First-principles data

Within r2SCAN+rVV10, BBr₁₇Cs₄Zr₆ (P-42₁m, #113) is found to have a Vzz at the Cs nucleus of 6.29 ×10²¹ V/m², an EFG asymmetry (Cs) of 0.93, a Cs quadrupolar coupling magnitude of 0.522 MHz, a highest Cs NQR frequency of 0.101 MHz, a Vzz at the B nucleus of -0.067 ×10²¹ V/m² and an EFG asymmetry (B) of 0.11.
GeMn₂MoN (P4/mbm, #127) was studied in r2SCAN, where its Vzz at the Mo nucleus equals -15.5 ×10²¹ V/m², its EFG asymmetry (Mo) equals 0.00, its Mo quadrupolar coupling magnitude equals 8.22 MHz, its highest Mo NQR frequency equals 2.47 MHz, its Vzz at the Mn nucleus equals -4.53 ×10²¹ V/m² and its EFG asymmetry (Mn) equals 0.79.
Within r2SCAN+rVV10, FSSb (Pnma, #62) is found to have a Vzz at the Sb nucleus of -28.0 ×10²¹ V/m², an EFG asymmetry (Sb) of 0.04, a Sb quadrupolar coupling magnitude of 368 MHz, a highest Sb NQR frequency of 110 MHz, a Vzz at the S nucleus of 6.06 ×10²¹ V/m² and an EFG asymmetry (S) of 0.54.
Within r2SCAN, Co₄Ga₈La (I4/mmm, #139) is found to have a Vzz at the La nucleus of 8.21 ×10²¹ V/m², an EFG asymmetry (La) of 0.00, a La quadrupolar coupling magnitude of 40.9 MHz, a highest La NQR frequency of 8.77 MHz, a Vzz at the Co nucleus of 1.45 ×10²¹ V/m² and an EFG asymmetry (Co) of 0.41.
Within r2SCAN+rVV10, Br₆Cu₂PbTl₂ (C2/m, #12) is found to have a Vzz at the Tl nucleus of -4.93 ×10²¹ V/m², an EFG asymmetry (Tl) of 0.04, a Vzz at the Pb nucleus of -7.44 ×10²¹ V/m², an EFG asymmetry (Pb) of 0.47, a Vzz at the Cu nucleus of 9.84 ×10²¹ V/m² and an EFG asymmetry (Cu) of 0.05.
CoRh₂Sc₄ (R-3m, #166) was studied in r2SCAN, where its Vzz at the Co nucleus equals 0.43 ×10²¹ V/m², its EFG asymmetry (Co) equals 0.44, its Co quadrupolar coupling magnitude equals 4.32 MHz and its highest Co NQR frequency equals 0.907 MHz.
Within r2SCAN, Ag₃CaZn (I4mm, #107) is found to have a Vzz at the Ca nucleus of 1.11 ×10²¹ V/m², an EFG asymmetry (Ca) of 0.00, a Ca quadrupolar coupling magnitude of 1.09 MHz, a highest Ca NQR frequency of 0.234 MHz, a Vzz at the Zn nucleus of -3.74 ×10²¹ V/m² and an EFG asymmetry (Zn) of 0.00.
CsMnSe₃Y (Cmcm, #63) was studied in r2SCAN+rVV10, where its Vzz at the Cs nucleus equals 5.74 ×10²¹ V/m², its EFG asymmetry (Cs) equals 0.32, its Cs quadrupolar coupling magnitude equals 0.476 MHz, its highest Cs NQR frequency equals 0.101 MHz, its Vzz at the Y nucleus equals 3.31 ×10²¹ V/m² and its EFG asymmetry (Y) equals 0.41.
Within r2SCAN, CNSc₄ (P2/m, #10) is found to have a Vzz at the C nucleus of 0.61 ×10²¹ V/m², an EFG asymmetry (C) of 0.33, a Vzz at the N nucleus of -0.57 ×10²¹ V/m², an EFG asymmetry (N) of 0.76, a N quadrupolar coupling magnitude of 0.284 MHz and a highest N NQR frequency of 0.266 MHz.
Ca₃SrTe₄ (Cmmm, #65) was studied in r2SCAN+rVV10, where its Vzz at the Sr nucleus equals -0.20 ×10²¹ V/m², its EFG asymmetry (Sr) equals 0.84, its Sr quadrupolar coupling magnitude equals 1.48 MHz and its highest Sr NQR frequency equals 0.233 MHz.
SrCaIr4 (F-43m) was studied in r2SCAN, where its Vzz at the Sr nucleus equals 0.00 ×10²¹ V/m² and its Vzz at the Ca nucleus equals 0.00 ×10²¹ V/m².
C₄H₆FeO₆ (P2₁2₁2₁, #19) was studied in r2SCAN+U+rVV10, where its Vzz at the Fe nucleus equals 18.4 ×10²¹ V/m² and its EFG asymmetry (Fe) equals 0.28.
Within r2SCAN+rVV10, C₁₂H₂₁F₂NO₃S (P2₁, #4) is found to have a Vzz at the N nucleus of -10.5 ×10²¹ V/m², an EFG asymmetry (N) of 0.26, a N quadrupolar coupling magnitude of 5.21 MHz, a highest N NQR frequency of 4.24 MHz, a Vzz at the S nucleus of -20.2 ×10²¹ V/m² and an EFG asymmetry (S) of 0.49.
Within r2SCAN+rVV10, VTeS2 (P2/m) is found to have a Vzz at the Te nucleus of -52.6 ×10²¹ V/m² and an EFG asymmetry (Te) of 0.32.
AgAsMoO₆ (P2₁2₁2₁, #19) was studied in r2SCAN, where its Vzz at the As nucleus equals -4.97 ×10²¹ V/m², its EFG asymmetry (As) equals 0.23, its As quadrupolar coupling magnitude equals 37.4 MHz and its highest As NQR frequency equals 18.9 MHz.
Within r2SCAN, CaO₆SiTe (P-31c, #163) is found to have a Vzz at the Ca nucleus of -2.06 ×10²¹ V/m², an EFG asymmetry (Ca) of 0.00, a Ca quadrupolar coupling magnitude of 2.03 MHz, a highest Ca NQR frequency of 0.435 MHz, a Vzz at the Si nucleus of 0.29 ×10²¹ V/m² and an EFG asymmetry (Si) of 0.00.